| crystal | space group | theory | remark | result |
|---|---|---|---|---|
| cubic ZrSc3Co8Al4 | Pm-3m | r²SCAN | - | mass density 6.220 g/cc; average nearest-neighbor distance 2.540 Å; cell parameter a 5.991 Å; mean interatomic distance between zirconium and its 8 nearest neighbouring atoms 2.705 Å; mean interatomic distance between scandium and its 8 nearest neighbouring atoms 2.633 Å |
| amorphous As18Se44Te38 | - | r2SCAN+rVV10 | a learned potential made the glass | ρ 4.992 g/cc; tensile modulus 17.118 GPa; average coordination number 2.277; average nearest-neighbor bond length 2.566 Å; energy of formation from the elements 0.056 eV atom⁻¹ |
| Si0.54Al0.46O0.725N0.697 glass | - | r2SCAN+rVV10 | a learned potential made the glass | ρ 2.989 g/cc; tensile modulus 180.750 GPa; mean number of nearest neighbours around a cation 4.161; average nearest-neighbor bond length 1.770 Å; energy of formation from the elements -2.081 eV atom⁻¹ |
| Sc6Rh2In | Immm | r²SCAN | - | mass density 5.11 g/cc |
| 67.5ZnO·14.5Ga2O3·6In2O3·12SnO2 glass | - | r2SCAN+rVV10 | a learned potential made the glass | ρ 5.916 g/cc; tensile modulus 110.122 GPa; mean number of nearest neighbours around a cation 4.677; average nearest-neighbor bond length 2.003 Å; energy of formation from the elements -1.730 eV atom⁻¹ |
| monoclinic CsScTe4 | C2/c | r2SCAN+rVV10 | - | mass density 5.08 g/cc; signed distance to the hull of all other phases (positive above) 130 meV atom⁻¹; cohesion energy 3.39 eV atom⁻¹ |
| orthorhombic ordered Sn0.5Ge0.5Se | Pmc2_1 | r2SCAN+rVV10 | - | mass density 5.73 g/cc; signed distance to the hull of all other phases (positive above) 21 meV atom⁻¹; cohesion energy 3.57 eV atom⁻¹ |
| cubic Sc2ZnPd | Fm-3m | r²SCAN | - | mass density 5.975 g/cc; average nearest-neighbor distance 2.869 Å; cell parameter a 6.626 Å; average nearest-neighbor distance at the 8-coordinate Zn site 2.869 Å |
| trigonal BaZn2V2O8 | P-3 | r2SCAN+U | - | mass density 3.80 g/cc; signed distance to the hull of all other phases (positive above) 1 meV atom⁻¹ |
| cubic Ag3Ge5As6 | I-43m | r²SCAN | - | mass density 6.12 g/cc; cohesion energy 3.26 eV atom⁻¹ |
| tetragonal Mg2NiP2 | I-42d | r2SCAN+rVV10 | - | mass density 3.58 g/cc; signed distance to the hull of all other phases (positive above) 307 meV atom⁻¹; cohesion energy 3.54 eV atom⁻¹; DOS(E_F) 0.34 per eV per atom |
| 29.9In2O3·46.8ZnO·23.4SnO2 glass | - | r2SCAN+rVV10 | a learned potential made the glass | ρ 6.522 g/cc; tensile modulus 105.236 GPa; mean number of nearest neighbours around a cation 5.225; average nearest-neighbor bond length 2.097 Å; energy of formation from the elements -1.712 eV atom⁻¹ |
| Ni2Rh2O5 | P321 | r2SCAN+U | - | mass density 7.40 g/cc; signed distance to the hull of all other phases (positive above) 47 meV atom⁻¹ |
| TiNb4MoGa2 | P-4m2 | r²SCAN | - | mass density 8.16 g/cc; signed distance to the hull of all other phases (positive above) 107 meV atom⁻¹; cohesion energy 5.46 eV atom⁻¹; DOS(E_F) 1.24 per eV per atom |
| rhombohedral NpCo2 | R3m | r²SCAN | - | mass density 13.2 g/cc |
| CaNi4Ge2 | I4/mcm | r²SCAN | - | mass density 7.07 g/cc; signed distance to the hull of all other phases (positive above) 29 meV atom⁻¹; cohesion energy 4.45 eV atom⁻¹; DOS(E_F) 0.52 per eV per atom |